Cu3AuF8 (space group C2/m) | HSE06+D3(BJ) (remark: not the ground state) | cell volume (Z = 2) 305.9 Å³
Tl$_{4}$Bi$_{3}$Sb (space group No. 139) | HSE06 | unit cell volume 497.4 Å³ | number of atoms in the cell 16 | volume per atom 31.08 Å³
NbNiCuAl (space group No. 187) | HSE06 | volume of the conventional unit cell (Z = 2) 110.1 Å³
Cs$_{3}$AgAuI$_{5}$ (space group No. 9) | r2SCAN | unit cell volume (40 atoms) 1818 Å³
CdZn3O4 (space group Pm) | r2SCAN | cell volume 206.6 Å³ | number of formula units Z 2
BaZnO$_{2}$ (space group No. 152) | r2SCAN+rVV10 | unit cell volume (12 atoms) 199.0 Å³
NbVSi$_{4}$ (space group No. 181) | r2SCAN | volume of the conventional unit cell 245.2 Å³ | number of formula units Z 3 | volume per atom 13.62 Å³
NiPt2Zn3Sn3 (space group I-4m2) | r2SCAN | unit cell volume 336.2 Å³ | number of formula units Z 2 | volume per atom 18.68 Å³
TiWS$_{3}$Se (space group No. 156) | PBE+D3(BJ) | unit cell volume (Z = 1) 110.7 Å³ | volume per atom 18.44 Å³
Nb$_{2}$C (space group No. 164) | PBE | unit cell volume (Z = 1) 42.30 Å³ | volume per atom 14.10 Å³
KMgF$_{3}$ fluoroperovskite | PBEsol+D3(BJ) | cell volume V 61.62 Å³ | number of atoms in the cell 5
Pt$_{3}$AuPd$_{2}$Cu$_{6}$ (space group No. 107) | PBEsol | unit cell volume 319.8 Å³ | number of formula units Z 2
Ca2Ir6B (space group Fm-3m) | r2SCAN | volume of the conventional unit cell (Z = 4) 543.6 Å³ | volume per atom 15.10 Å³
LiZr$_{2}$(PO$_{4}$)$_{3}$ (space group No. 14) | r2SCAN | cell volume (Z = 4) 987.1 Å³
CdIn$_{2}$SiP$_{4}$ (space group No. 121) | HSE06 | unit cell volume (16 atoms) 374.6 Å³ | volume per atom 23.41 Å³
Pd$_{3}$Au$_{3}$Ag$_{3}$In$_{4}$Sn$_{2}$ (space group No. 146) | PET-OMat-S (machine-learned potential) | volume of the unit cell (hexagonal axes) 939.6 Å³ | number of formula units Z 3